Simulation summary

NbVIr10 [C2/m, No. 12]; r2SCAN; volume of the conventional unit cell: 343.6 Å³; number of formula units Z: 2
TiNb2C3 [P-3m1, No. 164]; r2SCAN; unit cell volume: 65.38 Å³; number of atoms in the cell: 6
NiWP2 [P63/mmc, No. 194]; r2SCAN; volume of the unit cell (Z = 2): 107.4 Å³
Mo3VTe2Se6 [Pm, No. 6]; rev-vdW-DF2; cell volume V (Z = 1): 255.9 Å³; volume per atom: 21.33 Å³
YZrIn6 [P4/mmm]; r2SCAN; volume of the conventional unit cell: 187.4 Å³; number of atoms in the cell: 8; volume per atom: 23.43 Å³
Si5C2Ge3 [R3m]; PBEsol; unit-cell volume (hexagonal axes): 490.7 Å³; number of formula units Z: 3
PdPt3GeSi [Pmma, No. 51]; MACE-MPA-0 (machine-learned potential); unit-cell volume (Z = 2): 183.1 Å³
Bi2Te2Se [R-3m, No. 166]; PET-MAD-S 1.6+D3(BJ) (machine-learned potential); cell volume V (hexagonal axes, Z = 3): 488.9 Å³
Ag2CaGeCl6 [R3, No. 146]; PBEsol; conventional cell volume (hexagonal axes): 726.8 Å³; number of formula units Z: 3; volume per atom: 24.23 Å³
KTlCdSe3 [Cc]; r2SCAN+rVV10; cell volume: 2939 Å³; number of atoms in the cell: 96
Pd5Sn2 [P4/mmm]; mBEEF; cell volume V (7 atoms): 119.2 Å³
InC [Fm-3m, No. 225]; PBEsol; unit cell volume (8 atoms): 108.3 Å³
V2NiGa [Immm, No. 71]; r2SCAN; unit cell volume: 102.5 Å³; number of formula units Z: 2; volume per atom: 12.81 Å³
LaRu2GeP [I4mm, No. 107]; PET-OMat-S (machine-learned potential); conventional cell volume (10 atoms): 180.7 Å³
Al4InNPAs3 [Cm, No. 8]; HSE06; unit cell volume: 408.7 Å³; number of atoms in the cell: 20; volume per atom: 20.44 Å³
Al2Se3 [P61, No. 169]; r2SCAN; cell volume: 760.2 Å³; number of formula units Z: 6; volume per atom: 25.34 Å³